- PdSeO3 (space group P21/m), interstitial H: r2SCAN+rVV10 with HSE06 band edges transition level above valence band (+1/0) 1.16 eV, transition level below conduction band (+1/0) 1.69 eV, transition level above valence band (0/-1) 2.25 eV, transition level below conduction band (0/-1) 0.59 eV
- BeNa2O4Si (space group No. 14), oxygen self-interstitial: HSE transition level above valence band (+1/0) 1.04 eV, transition level below conduction band (+1/0) 5.49 eV, transition level above valence band (0/-1) 3.92 eV, transition level below conduction band (0/-1) 2.60 eV, transition level above valence band (-1/-2) 4.36 eV, transition level below conduction band (-1/-2) 2.16 eV
- non-crystalline Zr0.1818Al0.1818O0.6364, germanium on the aluminum site, site-to-site average: r²SCAN (remark: the same calculation in HSE06 failed its lab check; a learned potential made the glass) transition level above valence band (+1/0) 3.72 eV, transition level above valence band (0/-1) 2.40 eV, transition level above valence band (+1/-1) 3.06 eV
- cubic lutetia, lutetium self-interstitial: HSE (remark: further charges may be stable) transition level above valence band (+3/+2) 3.91 eV, transition level below conduction band (+3/+2) 1.45 eV, transition level above valence band (+2/+1) 4.48 eV, transition level below conduction band (+2/+1) 0.87 eV, transition level above valence band (+1/0) 5.32 eV, transition level below conduction band (+1/0) 0.04 eV
- non-crystalline Si0.3636N0.1818O0.4545, nitrogen vacancy, site-to-site average: HSE (remark: this method failed its lab check in oxides; a learned potential made the glass; HSE06 spreads holes too much in silica) transition level above valence band (+1/0) 2.77 eV, transition level below conduction band (+1/0) 2.69 eV, transition level above valence band (0/-1) 3.22 eV, transition level below conduction band (0/-1) 2.24 eV, transition level above valence band (+1/-1) 2.99 eV, transition level below conduction band (+1/-1) 2.46 eV
- Ba2AlNbO6 (space group Fm-3m), F on O's site: r2SCAN with HSE06 band edges (remark: further charges may be stable) transition level above valence band (+1/0) 3.64 eV
- Ba2HfS2Se2 (space group No. 139), sulfur vacancy: r2SCAN+rVV10 with HSE06 band edges (remark: further charges may be stable) transition level above valence band (+2/+1) 1.38 eV, transition level below conduction band (+2/+1) 0.02 eV, transition level above valence band (+1/0) 1.40 eV, transition level below conduction band (+1/0) 0.01 eV
- zirconium disulfide (ZrS2) (space group No. 186), vanadium on the zirconium site: r2SCAN+rVV10 with HSE06 band edges transition level above valence band (+1/0) 0.38 eV, transition level below conduction band (+1/0) 1.41 eV, transition level above valence band (0/-1) 0.83 eV, transition level below conduction band (0/-1) 0.96 eV
- Bi2ClErO4 (space group No. 123), chromium on the erbium site: r2SCAN with HSE06 band edges (remark: 4f levels left out) transition level above valence band (+3/+2) 0.23 eV, transition level below conduction band (+3/+2) 2.22 eV, transition level above valence band (+2/+1) 0.95 eV, transition level below conduction band (+2/+1) 1.50 eV, transition level above valence band (+1/0) 1.15 eV, transition level below conduction band (+1/0) 1.30 eV
- AsGePZn (space group No. 9), europium on the zinc site: r2SCAN with HSE06 band edges (remark: further charges may be stable) transition level above valence band (+1/0) 0.35 eV, transition level below conduction band (+1/0) 1.26 eV
- scandium(III) selenide (Sc2Se3) (space group No. 12), hafnium on the scandium site, 4g site at (0, 0.33, 0): r2SCAN with HSE06 band edges transition level above valence band (+1/0) 1.39 eV, transition level below conduction band (+1/0) 0.01 eV
- α-quartz silica (space group No. 154), defect pair of gallium on the silicon site and carbon on the silicon site: r²SCAN transition level above valence band (0/-1) 1.33 eV
- Hf3N2O3 (space group No. 63), nitrogen vacancy: HSE (remark: further charges may be stable) transition level above valence band (+3/+2) 1.60 eV, transition level below conduction band (+3/+2) 2.97 eV, transition level above valence band (+2/+1) 2.06 eV, transition level below conduction band (+2/+1) 2.51 eV, transition level above valence band (+1/0) 4.04 eV, transition level below conduction band (+1/0) 0.54 eV
- m-zirconium dioxide, defect pair of an interstitial fluorine atom and yttrium on the zirconium site: HSE (remark: Y_Zr–F_i(0) can rearrange into a lower defect; the host may rearrange around Y_Zr–F_i(0); Y_Zr–F_i can rearrange into a lower defect) transition level above valence band (0/-2) 1.85 eV, transition level below conduction band (0/-2) 3.36 eV
- AlO6SbSn (space group No. 163), antimony vacancy: HSE (remark: further charges may be stable) transition level above valence band (+3/+2) 0.66 eV, transition level below conduction band (+3/+2) 2.90 eV, transition level below conduction band (+2/+1) 2.27 eV, transition level above valence band (+1/0) 1.83 eV, transition level below conduction band (+1/0) 1.73 eV
- Sr3GeO5 (space group P4/ncc), O vacancy, site 4c at 0.25 0.25 0.29: HSE (remark: further charges may be stable) transition level above valence band (+2/+1) 2.88 eV, transition level below conduction band (+2/+1) 1.74 eV, transition level above valence band (+1/0) 4.00 eV, transition level below conduction band (+1/0) 0.62 eV
- Al3C3Sc (space group No. 194), scandium vacancy: r2SCAN with HSE06 band edges transition level above valence band (0/-1) 0.00 eV, transition level below conduction band (0/-1) 0.74 eV, transition level above valence band (-1/-2) 0.01 eV, transition level below conduction band (-1/-2) 0.74 eV, transition level above valence band (-2/-3) 0.01 eV, transition level below conduction band (-2/-3) 0.73 eV
- Li4Nb3O12Ta (space group No. 146), interstitial hydrogen atom: HSE transition level above valence band (+1/0) 4.27 eV, transition level below conduction band (+1/0) 0.83 eV, transition level above valence band (0/-1) 4.75 eV, transition level below conduction band (0/-1) 0.35 eV
- γ-gallium selenide (space group No. 160), bromine on the selenium site, Wyckoff position 3a (0, 0, 0.29): r2SCAN+rVV10 with HSE06 band edges transition level above valence band (+1/0) 1.21 eV, transition level below conduction band (+1/0) 0.63 eV, transition level above valence band (0/-1) 1.27 eV, transition level below conduction band (0/-1) 0.57 eV
- BaSr2MgSi2O8 (space group P-3m1), Ba vacancy: HSE (remark: further charges may be stable) transition level above valence band (-1/-2) 0.99 eV, transition level below conduction band (-1/-2) 5.67 eV
- F4MoO2Rb2 (space group No. 40), oxygen vacancy: r2SCAN with HSE06 band edges (remark: further charges may be stable) transition level above valence band (+2/+1) 1.52 eV, transition level below conduction band (+2/+1) 3.59 eV, transition level above valence band (+1/0) 4.67 eV
- B5Lu3O12 (space group No. 53), oxygen self-interstitial: r2SCAN with HSE06 band edges transition level above valence band (+2/+1) 0.64 eV, transition level below conduction band (+2/+1) 6.53 eV, transition level above valence band (+1/0) 1.10 eV, transition level below conduction band (+1/0) 6.07 eV, transition level above valence band (0/-1) 3.46 eV, transition level below conduction band (0/-1) 3.71 eV
- Ba3BrInSe4 (space group No. 140), interstitial hydrogen atom: HSE transition level above valence band (+1/-1) 2.01 eV, transition level below conduction band (+1/-1) 1.14 eV
- stannite copper zinc germanium sulfide, copper vacancy: HSE transition level above valence band (0/-1) 0.09 eV, transition level below conduction band (0/-1) 1.55 eV